Calculated properties

With MACE-MPA-0 (machine-learned potential), we obtain for AlInO3 [R-3c, No. 167] a conventional cell volume (hexagonal axes) of 307.6 Å³, a number of atoms in the cell of 30 and a volume per atom of 10.25 Å³.

Calculations on Pt2AsTe [R3m] with r²SCAN+rVV10 yield a unit cell volume (hexagonal axes, 12 atoms) of 251.3 Å³.

Calculations on CaAl2O4 [Fd-3m] with r2SCAN yield a volume of the unit cell (56 atoms) of 600.9 Å³.

With PBEsol, we obtain for S3SnSr [Cmcm, No. 63] a unit-cell volume of 448.7 Å³ and a number of formula units Z of 4.